Calculated properties

When ZrCr$_2$ (I4$_1$/amd, tetragonal) is calculated with r2SCAN, the ΔE$_f$ is 0.1 eV/atom. We ran SG4 on CsRbLi4As2 (Pmm2) and found that its ΔE$_f$ is -0.5 eV/atom. We ran r2SCAN on Ca$_3$TiO$_5$ (P4/mmm, tetragonal) and found that its ΔE$_f$ is -3.3 eV/atom. When Ga$_4$Al$_2$As$_3$P$_3$ (P3m1, trigonal) is calculated with WC, the ΔE$_f$ is -0.4 eV/atom. We ran r²SCAN+rVV10 on SrPt$_3$Bi$_3$ (P6$_3$/m, hexagonal) and found that its ΔE$_f$ is -0.5 eV/atom. When LiCr5Si8O24 (C2) is calculated with r²SCAN+U+rVV10, the ΔE$_f$ is -2.8 eV/atom. When Ta$_4$Nb$_3$Zn (P4/mmm, tetragonal) is calculated with r2SCAN, the ΔE$_f$ is 0.0 eV/atom. When InGaAlSb$_3$ (Cm, monoclinic) is calculated with SOGGA, the ΔE$_f$ is 0.0 eV/atom. We ran r2SCAN on Li$_2$PaSbO$_6$ (R$\bar{3}$, rhombohedral) and found that its ΔE$_f$ is -2.6 eV/atom. We ran BLYP on Cd12Ge17B8O58 (P-4) and found that its ΔE$_f$ is -1.7 eV/atom. When MgCuZn$_3$ (Cmcm, orthorhombic) is calculated with r2SCAN, the ΔE$_f$ is -0.1 eV/atom. When Ba$_2$IrAuIn$_4$ (Amm2, orthorhombic) is calculated with BLYP (remark: doubtful: it includes the strain energy of another functional's geometry), the ΔE$_f$ is -0.5 eV/atom. We ran r2SCAN on BaTh(PO₄)₂ (C2, monoclinic) and found that its ΔE$_f$ is -3.2 eV/atom. When tetragonal rutile SnO$_2$ is calculated with r²SCAN+rVV10, corrected for spin-orbit coupling, the ΔE$_f$ is -1.9 eV/atom. In experiments on it, the formation enthalpy is -577.6 kJ/mol (tetragonal, 298.15 K). When Pu(HF2)F2 (Cmcm) is calculated with r²SCAN+U, the ΔE$_f$ is -3.3 eV/atom. When Mg$_4$PdAu$_5$ (P4/mmm, tetragonal) is calculated with r2SCAN, the ΔE$_f$ is -0.5 eV/atom. When BaF$_4$ (R$\bar{3}$m, rhombohedral) is calculated with r2SCAN, the ΔE$_f$ is -2.5 eV/atom. We ran r²SCAN+rVV10 on RbAg$_3$Te$_2$ (C2/m, monoclinic) and found that its ΔE$_f$ is -0.5 eV/atom. When Pd$_3$Pt (I4/mmm, tetragonal) is calculated with HSE06, the ΔE$_f$ is 0.0 eV/atom. We ran r2SCAN on double perovskite Bi$_2$FeCrO$_6$ and found that its ΔE$_f$ is -1.7 eV/atom. When BaSr$_2$NiO$_4$ (C2/c, monoclinic) is calculated with vdW-DF-cx (remark: doubtful: it includes the strain energy of another functional's geometry), the ΔE$_f$ is -2.5 eV/atom. When ScCu$_3$Zn$_2$ (P6$_3$/mmc, hexagonal) is calculated with r2SCAN, the ΔE$_f$ is -0.2 eV/atom. We ran HSE06 on Pt$_2$TiO$_6$ (Cmmm, orthorhombic) and found that its ΔE$_f$ is -1.4 eV/atom. We ran r2SCAN on ZrPtCuSi$_2$ (I$\bar{4}$m2, tetragonal) and found that its ΔE$_f$ is -0.8 eV/atom. When ZrTi (Pnma, orthorhombic) is calculated with r2SCAN, the ΔE$_f$ is 0.1 eV/atom. We ran HSE06 on GaAl$_2$BAs$_4$ (P3m1, trigonal) (remark: doubtful: it includes the strain energy of another functional's geometry) and found that its ΔE$_f$ is -0.3 eV/atom. When SrMg$_3$Ga$_2$ (P6/mmm, hexagonal) is calculated with r2SCAN, the ΔE$_f$ is -0.2 eV/atom. When LaNi$_2$Si (Cmcm, orthorhombic) is calculated with r2SCAN, the ΔE$_f$ is -0.6 eV/atom. When SnGe2 (P-3m1) is calculated with r2SCAN, the ΔE$_f$ is 0.0 eV/atom. We ran r2SCAN on LaYMg6 (R-3m) and found that its ΔE$_f$ is -0.1 eV/atom. When CdPbTeO$_6$ (P312, trigonal) is calculated with AM05 (remark: doubtful: it includes the strain energy of another functional's geometry), the ΔE$_f$ is -0.9 eV/atom. We ran PBEsol on La4Pt2Cu3Ag3 (Fmm2) and found that its ΔE$_f$ is -0.4 eV/atom.